Computed values

formula, space group, method, permittivity at 633 nm (ε1), permittivity at 633 nm (ε2)
tetragonal La7Ni16, I-42m, DFT (r2SCAN), 3.4, 24
tetragonal Ca2ZnIn, P4/mmm, DFT (r2SCAN), -6.9, 11
hexagonal NbMn3B2, P6/mmm, DFT (r2SCAN), -0.92, 24
tetragonal Ba2Ag4Sn3Sb, P-4m2, DFT (r2SCAN), -3.3, 8.7